First-principles data

Al₃Ga₂PSb₄ (R3m) | r²SCAN | volume of the unit cell (hexagonal axes, 30 atoms) 819.1 Å³
Be₃Te₅ (beryllium telluride) (P4₂/mmc) | r²SCAN+rVV10 | volume of the unit cell 416.5 Å³ | number of formula units Z 2
ordered Mg₀.₅Zn₀.₅Te (P3m1) | LDA | volume of the unit cell (4 atoms) 121.1 Å³ | volume per atom 30.26 Å³
PdAg4Au3 (C2/m) | r²SCAN | volume of the unit cell 272.6 Å³ | number of formula units Z 2
Ga₂Al₃P₂Bi₃ (R3m) | r²SCAN | volume of the unit cell (hexagonal axes) 809.3 Å³ | number of atoms in the cell 30
intermetallic LiYSn (F4̄3m) | r²SCAN | volume of the unit cell 343.4 Å³ | number of atoms in the cell 12 | volume per atom 28.62 Å³
gallium telluride (GaTe) (I4/mcm) | r²SCAN+rVV10 | volume of the unit cell 442.6 Å³ | number of atoms in the cell 16
intermetallic V₂Al (I4/mmm) | PBEsol | volume of the unit cell 82.91 Å³ | number of atoms in the cell 6